Calculated properties

1. Y3Rh4Sn (R-3m): r²SCAN ρ × λ (worst axis) 16.7 ×10⁻¹⁶ Ω m², spin polarisation of the current 26 %